* SrSnB2S6 (R-3, No. 148): DFT (r2SCAN) phonon free energy at 50 K 54 meV/atom, phonon free energy at 100 K 51 meV/atom, phonon free energy at 200 K 35 meV/atom, phonon free energy at 298 K 10 meV/atom, phonon free energy at 600 K -104 meV/atom, phonon free energy at 1000 K -310 meV/atom
* AgHg2InTe4 (I-42m, No. 121): r2SCAN+rVV10 phonon free energy at 50 K 14 meV/atom, phonon free energy at 100 K 4 meV/atom, phonon free energy at 200 K -31 meV/atom, phonon free energy at 298 K -79 meV/atom, phonon free energy at 600 K -268 meV/atom, phonon free energy at 1000 K -579 meV/atom
* CaMn2O4 (Pbcm, No. 57): r2SCAN+U phonon free energy at 50 K 66 meV/atom, phonon free energy at 100 K 65 meV/atom, phonon free energy at 200 K 57 meV/atom, phonon free energy at 298 K 43 meV/atom, phonon free energy at 600 K -39 meV/atom, phonon free energy at 1000 K -204 meV/atom
* double perovskite Sr2MgOsO6: DFT (r2SCAN) phonon free energy at 50 K 60 meV/atom, phonon free energy at 100 K 58 meV/atom, phonon free energy at 200 K 46 meV/atom, phonon free energy at 298 K 27 meV/atom, phonon free energy at 600 K -69 meV/atom, phonon free energy at 1000 K -252 meV/atom
* LiCrSnS4 (Imma, No. 74): DFT (r2SCAN) phonon free energy at 50 K 46 meV/atom, phonon free energy at 100 K 44 meV/atom, phonon free energy at 200 K 32 meV/atom, phonon free energy at 298 K 11 meV/atom, phonon free energy at 600 K -95 meV/atom, phonon free energy at 1000 K -293 meV/atom
* P2S7 (P-1, No. 2): r2SCAN+rVV10 phonon free energy at 50 K 51 meV/atom, phonon free energy at 100 K 48 meV/atom, phonon free energy at 200 K 33 meV/atom, phonon free energy at 298 K 9 meV/atom, phonon free energy at 600 K -102 meV/atom, phonon free energy at 1000 K -307 meV/atom
* PbMn2SnO8 (Cmmm, No. 65): r2SCAN+U phonon free energy at 50 K 71 meV/atom, phonon free energy at 100 K 70 meV/atom, phonon free energy at 200 K 62 meV/atom, phonon free energy at 298 K 47 meV/atom, phonon free energy at 600 K -33 meV/atom, phonon free energy at 1000 K -194 meV/atom
* strontium sulphite (SrSO3) (P2_1/m, No. 11): DFT (r2SCAN) phonon free energy at 50 K 73 meV/atom, phonon free energy at 100 K 71 meV/atom, phonon free energy at 200 K 60 meV/atom, phonon free energy at 298 K 41 meV/atom, phonon free energy at 600 K -51 meV/atom, phonon free energy at 1000 K -228 meV/atom